cubic As1 Rh1 Se1 (P213) by AM05 → volume of the unit cell (Z = 4) 211.4 Å³
hexagonal Mg6 Sr1 Zn4 (P-6m2) by vdW-DF-C09 → volume of the unit cell (Z = 1) 228.6 Å³, volume per atom 20.79 Å³
tetragonal ordered LaPd2As1.5Sb0.5 (P-4m2) by r²SCAN → volume of the unit cell (10 atoms) 205.3 Å³
Mg2Y3Ga (P-3m1) by SevenNet-l3i5 (machine-learned potential) → volume of the unit cell 152.9 Å³, number of formula units Z 1, volume per atom 25.48 Å³
tetragonal ordered Cd0.5Mg0.5O (P4/mmm) by HSE06 → volume of the unit cell 46.10 Å³, number of atoms in the cell 4, volume per atom 11.52 Å³
orthorhombic Cu2 In4 P1 Sb1 Te4 (C222) by PET-OMat-S (machine-learned potential) → volume of the unit cell 747.9 Å³, number of atoms in the cell 24
rhombohedral Ca1 In2 O6 Sn1 (R3) by SevenNet-l3i5 (machine-learned potential) → volume of the unit cell (hexagonal axes, Z = 3) 406.7 Å³, volume per atom 13.56 Å³
tetragonal Cs1 F1 I2 (P4/mmm) by LDA → volume of the unit cell (Z = 1) 141.3 Å³
monoclinic Nb1 Pt1 Se4 (P21/m) by rev-vdW-DF2 → volume of the unit cell 259.0 Å³, number of atoms in the cell 12
tetragonal Ba1 Ca1 O2 (P4/mmm) by GGA-PBE → volume of the unit cell 74.83 Å³, number of formula units Z 1
orthorhombic Al1 Hf1 Zn1 (Imma) by r²SCAN → volume of the unit cell (Z = 4) 198.4 Å³
trigonal Ge6 Pb1 Sn1 (P3m1) by LDA → volume of the unit cell (Z = 1) 208.0 Å³
hexagonal Al2 N1 (P63/mmc) by r²SCAN → volume of the unit cell (Z = 4) 129.4 Å³
β-PbO (Pbcm) by rVV10 → volume of the unit cell (8 atoms) 159.8 Å³, volume per atom 19.97 Å³
tetragonal ordered PbZr0.5Ti0.5O3 (P4mm) by PBEsol+U → volume of the unit cell 134.2 Å³, number of atoms in the cell 10
TbZn3P3 (P63/mmc) by r²SCAN → volume of the unit cell (14 atoms) 271.0 Å³
hexagonal Au1 Cd1 Mg1 (P-62m) by r²SCAN → volume of the unit cell 175.1 Å³, number of atoms in the cell 9
Ag2Cd3(P2O7)2 (P-1) by r²SCAN → volume of the unit cell 285.9 Å³, number of atoms in the cell 23
rhombohedral Ge1 O10 Sn1 Zr3 (R3m) by r²SCAN → volume of the unit cell (hexagonal axes, Z = 3) 477.2 Å³
Sn2SeTe (P4/nmm) by LDA → volume of the unit cell 228.5 Å³, number of atoms in the cell 8
Fr4USe5 (I4) by r2SCAN+rVV10 → volume of the unit cell (20 atoms) 824.0 Å³
orthorhombic sodium fluoroberyllate (Na2BeF4) (Fddd) by r²SCAN → volume of the unit cell 659.7 Å³, number of formula units Z 8
KCuVSe3 (Cmcm) by r²SCAN → volume of the unit cell 545.5 Å³, number of atoms in the cell 24, volume per atom 22.73 Å³
triclinic As8 Au1 O32 Sr3 Zr4 (P1) by GGA-PBEsol → volume of the unit cell (48 atoms) 720.5 Å³